monoclinic B5N2SbPAs (space group #8) was studied in GGA-PBEsol, where its unit cell volume (Z = 2) equals 208.6 Å³. Within HSE, cubic YPdAs (space group #216) is found to have a conventional cell volume of 253.8 Å³, a number of atoms in the cell of 12 and a volume per atom of 21.15 Å³. trigonal Ta2N (ditantalum nitride) (space group #162) was studied in PET-OMAD-S (machine-learned potential), where its conventional cell volume (9 atoms) equals 117.9 Å³ and its volume per atom equals 13.10 Å³. Within GGA-PBEsol, trigonal ZrHfMo4N6 (space group #164) is found to have a unit cell volume of 124.9 Å³ and a number of atoms in the cell of 12. Within GGA-PBEsol, cubic Hf3WC4 (space group #221) is found to have a volume of the conventional unit cell of 92.86 Å³ and a number of atoms in the cell of 8. Within r2SCAN+D3(BJ), trigonal Li2BaSe2 (space group #164) is found to have a unit cell volume of 126.4 Å³ and a number of atoms in the cell of 5. LiCuSc2S4 (space group I-42m) was studied in r²SCAN, where its volume of the conventional unit cell equals 347.9 Å³ and its number of formula units Z equals 2. orthorhombic FeIr2 (space group #71) was studied in r²SCAN, where its unit-cell volume (Z = 2) equals 81.36 Å³ and its volume per atom equals 13.56 Å³. Within SevenNet-l3i5 (machine-learned potential), orthorhombic PbZrO3 (PZO) (space group #38) is found to have a conventional cell volume (Z = 2) of 152.4 Å³. YSc3Al2N6 (space group Cm) was studied in rev-vdW-DF2, where its volume of the conventional unit cell equals 272.7 Å³ and its number of formula units Z equals 2. Within r²SCAN, orthorhombic RbRuO2 (space group #63) is found to have a unit cell volume of 347.8 Å³ and a number of formula units Z of 4. orthorhombic CsLu7Se11 (space group #64) was studied in GGA-PBE, where its unit cell volume equals 4416 Å³ and its number of atoms in the cell equals 152. RuS (space group F-43m) was studied in r²SCAN, where its cell volume V (8 atoms) equals 138.3 Å³. orthorhombic La3Si2CO9F3 (space group #38) was studied in r²SCAN, where its conventional cell volume (Z = 2) equals 474.2 Å³. Within r²SCAN, triclinic MgHg2STe2 (space group #1) is found to have a cell volume V of 187.8 Å³ and a number of formula units Z of 1. marcasite-type osmium diantimonide was studied in r2SCAN+D4, where its unit cell volume (Z = 2) equals 128.8 Å³ and its volume per atom equals 21.47 Å³.